Zn₂Au₂La₃Ge₄ in Immm, no. 71; r²SCAN; ⟨ε2^inter⟩ (800–2500 nm) 23
Zn₃Au₄Ni in P4/mmm, no. 123; r²SCAN; ⟨ε2^inter⟩ (800–2500 nm) 37
Ba2Pd6BiTe in C2/m; r2SCAN+rVV10; ⟨ε2^inter⟩ (800–2500 nm) 18
Sn₂Pd₅Y in Immm, no. 71; r²SCAN; ⟨ε2^inter⟩ (800–2500 nm) 34